Computed values

* tetragonal GePd3Si2 [#123]: TM DOS near E_F (about ±0.2 eV) 0.392 states/eV per atom
* P4/nmm CaHBr(001) on Fm-3m MgO(100): r²SCAN+rVV10 work of interfacial separation 0.258 J/m², shortest film–substrate distance 3.22 angstrom, interfacial dipole shift -0.129 eV
* ErBiO4 [C2/c]: r²SCAN electron effective mass 0.35 m_0
* orthorhombic ordered Ba0.5Sr0.5Ag2 [#71]: r²SCAN L* 83, a* -3, b* coordinate in CIELAB colour space 6, CIELAB chroma 7
* monoclinic Bi3Co2NbO9 [#14]: r²SCAN+U density ρ 8.53 g/cc
* tetragonal FePt2Zn [#123], (001) biaxial strain, ε = -1.2%: SOGGA magnetic moment 0.85 Bohr magnetons per atom
* film of WS2 (0001) on AlP (110): r²SCAN+rVV10 work of interfacial separation 0.258 J/m², shortest film–substrate distance 3.41 angstrom, interfacial dipole shift -0.0313 eV
* cubic O6Se2Sn [#205]: r²SCAN bulk modulus B_0 41 GPa
* rhombohedral Cl8Mg3V [#166]: r²SCAN+U+rVV10 electron DOS mass m_de 2.7 m_0, N_c at 300 K 1.1e+20 cm⁻³, energy offset of the next same-spin conduction band 0.11 eV, hole mass 18 m_0, m_h* (DOS) 9.5 m_0, valence band effective density of states N_v at 300 K 7.4e+20 cm⁻³
* tetragonal CoGa5U [#123], [001] axis strained uniaxially by +3%: r²SCAN+SOC DOS near E_F (about ±0.2 eV) 0.713 states/eV per atom, E_strain 8.095 meV per atom, uniaxial stress (+ tensile, − compressive) 5.008 GPa
* rhombohedral S2TbTl [#166], at a temperature of 300 K: r²SCAN+rVV10 intragrain lattice thermal conductivity along a for a grain size of 100 nm 2.0 W/m-K, κ_L ∥ b (within one 100 nm grain) 2.0 W/m-K, grain-interior phonon thermal conductivity parallel to c at 100 nm grain size 0.90 W/m-K
* tetragonal Cl2F2KNi [#123], keeping the KTiF2Cl2 lattice: r²SCAN (remark: without LO-TO splitting) top zone-centre optical mode 370 cm^-1